MgCo2 (Fd-3m) by r²SCAN → cell volume (Z = 8) 318.0 Å³
ZrTiAs2Se2 (C2/c) by r²SCAN → cell volume 465.9 Å³, number of formula units Z 4
UPdZn4 (F-43m) by GGA-PBEsol → cell volume (24 atoms) 390.6 Å³, volume per atom 16.27 Å³
LaY3 (Pm-3m) by r2SCAN+rVV10 → cell volume (4 atoms) 135.4 Å³, volume per atom 33.86 Å³
ordered Hg0.5Zn0.5S (P3m1) by SevenNet-l3i5 (machine-learned potential) → cell volume (20 atoms) 470.3 Å³
NaAlSi (P4/nmm) by WC → cell volume (6 atoms) 124.1 Å³
TaW8 (I4/mmm) by r²SCAN → cell volume 290.8 Å³, number of atoms in the cell 18, volume per atom 16.15 Å³
Al2PAs (P21/m) by GAM → cell volume 182.6 Å³, number of atoms in the cell 8
hcp lutecium by GGA-PBE → cell volume (2 atoms) 58.26 Å³, volume per atom 29.13 Å³
LaPt5Si3 (Cmcm) by r²SCAN → cell volume (Z = 4) 624.2 Å³
BAl4Sb5 (Cm) by PET-OMat-S+D3(BJ) (machine-learned potential) → cell volume 532.9 Å³, number of atoms in the cell 20
La2Sc2Pd9Al6 (R-3m) by GGA-PBE → cell volume (hexagonal axes) 1008 Å³, number of formula units Z 3, volume per atom 17.68 Å³